First-principles data

| formula | symmetry | case | theory | remark | result |
|---|---|---|---|---|---|
| LaPdGa6(102) surface | #123 | - | RPBE | - | DFT (RPBE) adsorption energy for C* 3.45 eV; E_ads of CH3 (RPBE) 0.67 eV; ΔE(*C) − ΔE(*CH3) (GGA-RPBE) 2.78 eV |
| Ba3GeO5 | #140 | p-type carriers | HSE06 + spin-orbit coupling | - | largest ratio of power factor to scattering time at room temperature 44 ×10¹⁰ W/(m K² s); largest ratio of power factor to scattering time at 600 K 76 ×10¹⁰ W/(m K² s); largest ratio of power factor to scattering time at 900 K 90 ×10¹⁰ W/(m K² s) |
| Sr4AlNbO8 | #14 | Li atom occupying a Sr lattice site, 4e site (0.21, 0.22, 0.55) | r2SCAN with HSE06 band edges | further charges may be stable | (1−/0) acceptor level above the valence band 1.27 eV; (1−/0) acceptor level below the conduction band 3.33 eV |
| CuAl2AsSe2 | #119 | conduction-band electrons | HSE06 + spin-orbit coupling | - | Seebeck coefficient at 600 K and a carrier concentration of 1e+18 cm⁻³ -410 μV/K; Seebeck coefficient at 600 K and a carrier concentration of 1e+19 cm⁻³ -224 μV/K; Seebeck coefficient at 600 K and a carrier concentration of 1e+20 cm⁻³ -107 μV/K |
| YZnPS | #166 | 2D sheet, number of layers: 1 | HISS | - | average electron effective mass 0.27 m0 |
| La2Zn6Ge3 | P-62m | - | r2SCAN | - | average QTAIM charge of La 1.44 e; average QTAIM charge of Zn 0.03 e; average QTAIM charge of Ge -1.01 e |
| Tl2CdPuSe4 | #10 | - | r2SCAN+rVV10 shifted to the HSE06 gap | - | refractive index n at 18° from [100] (λ = 589 nm) 2.98; index of refraction along b at a wavelength of 589 nm 2.99; n at 589 nm along the indicatrix axis 36° from the crystallographic c axis 3.23 |
| Cu2C5NH4SBr | #7 | - | r2SCAN | - | B/G 2.43; longitudinal acoustic velocity 3.73 km/s; sound velocity vT (shear mode) 1.92 km/s; average acoustic velocity 2.15 km/s; Debye temp. 273 K; amorphous limit of the lattice thermal conductivity 0.76 W/(m K) |
| Zr6Bi2P | P-62m | - | r2SCAN | - | absorptive part of the interband relative permittivity at 0.5 eV 43; absorptive part of the interband relative permittivity at 0.75 eV 38; absorptive part of the interband relative permittivity at 1 eV 26; absorptive part of the interband relative permittivity at 1.25 eV 34; absorptive part of the interband relative permittivity at 1.5 eV 32; absorptive part of the interband relative permittivity at 2 eV 24 |
| TiPd14Sn | #123 | - | r2SCAN | - | plasma frequency 3.72 eV; root-mean-square Fermi velocity 2.98 ×10⁵ m/s; ρ0λ product 12.5 ×10⁻¹⁶ Ω m²; lowest plasma frequency ωp 3.31 eV; maximum plasma energy ħω_p 3.91 eV; electrical resistivity times electron mean free path (ρ·λ) for transport along the best axis 12.0 ×10⁻¹⁶ Ω m² |
| PdGa | #198 | - | HSE06 + spin-orbit coupling | - | intrinsic Seebeck coefficient at room temperature with DOS scattering -8 μV/K; intrinsic Seebeck coefficient at 600 K with DOS scattering -12 μV/K; intrinsic Seebeck coefficient at 900 K with DOS scattering -15 μV/K |
| amorphous Se-Ge (47 at.% Ge, balance Se) | - | - | r2SCAN with HSE06's shift | a learned potential made the glass; this method failed a lab check: Tauc gap, between like materials | calculated E_Tauc 0.990 eV |
| C10H24Br3HgN | #2 | - | r2SCAN+rVV10 | - | formation energy relative to the convex hull 62 meV atom⁻¹; cohesive energy 3.91 eV/atom; crystallographic density Dx 2.52 g/cm^3; E_form (SOC) -0.237 eV/atom |
| Be2TeSe | #115 | - | r2SCAN | - | upper limit of the phonon spectrum 591 cm⁻¹; DOS-weighted average phonon frequency ωav 297 cm⁻¹; Debye temperature θD from the average phonon frequency 570 K; maximum phonon gap width Δω_max 185 cm⁻¹; energy of zero-point lattice vibrations 55.3 meV atom⁻¹; specific heat cv at 298 K 0.363 J/(g K) |
| YMgNi17 | R3m | - | r2SCAN | - | magnetic moment 0.51 μB/atom |
| Pd5CuIn2 | #55 | - | r2SCAN | - | mean interband ε″ (800–2500 nm) 36 |